Calculated properties

We ran r²SCAN+rVV10 on B2 PtAl and found that its volume of the conventional unit cell (Z = 1) is 28.67 Å³. We ran r²SCAN+U on Pb2WO5 [C2/m] and found that its unit cell volume (32 atoms) is 564.8 Å³. We ran SevenNet-l3i5 (machine-learned potential) on ordered In<sub>0.8</sub>Ga<sub>0.2</sub>Sb<sub>0.2</sub>As<sub>0.8</sub> [No. 107] and found that its cell volume V (20 atoms) is 493.0 Å³. When Pd<sub>3</sub>Rh<sub>4</sub>PtAg<sub>4</sub> [No. 8] is calculated with PBEsol, the unit cell volume is 356.5 Å³ and the number of atoms in the cell is 24. When ScAlO3 [C2/m] is calculated with PET-OMat-S (machine-learned potential), the unit cell volume is 230.8 Å³ and the number of formula units Z is 4. When ordered In<sub>0.4</sub>Ga<sub>0.6</sub>As<sub>0.8</sub>P<sub>0.2</sub> [No. 8] is calculated with MACE-MPA-0 (machine-learned potential), the volume of the conventional unit cell (20 atoms) is 508.7 Å³. When Ti<sub>12</sub>AuSn<sub>3</sub> [No. 47] is calculated with r2SCAN, the cell volume (16 atoms) is 281.9 Å³. We ran PBE on MoW<sub>2</sub>O<sub>9</sub> [No. 65] and found that its cell volume (Z = 2) is 366.4 Å³.